DFT results

| Compound | Symmetry | Theory | Result |
|---|---|---|---|
| SrLa₂Te₄ | No. 122 | HSE06 | unit cell volume 927.6 Å³; number of atoms in the cell 28; volume per atom 33.13 Å³ |
| Cu₂WSe₄ | No. 121 | HSE06+D3 | unit cell volume 311.8 Å³; number of formula units Z 2 |
| Rb₃YF₆ | No. 139 | r2SCAN | unit cell volume 469.6 Å³; number of atoms in the cell 20; volume per atom 23.48 Å³ |
| ScGa₅As | No. 1 | r2SCAN | unit cell volume 1130 Å³; number of formula units Z 8; volume per atom 20.17 Å³ |
| TiSiO₄ | No. 65 | r2SCAN | unit cell volume (Z = 2) 109.1 Å³; volume per atom 9.090 Å³ |
| Ti₄H₃ | No. 215 | r2SCAN | unit cell volume (7 atoms) 78.19 Å³ |
| Ta₃Sn | No. 223 | MACE-MPA-0 (machine-learned potential) | unit cell volume (Z = 2) 148.7 Å³ |
| Sr₃Fe₂WO₉ | No. 12 | r2SCAN+U | unit cell volume 737.4 Å³; number of atoms in the cell 60; volume per atom 12.29 Å³ |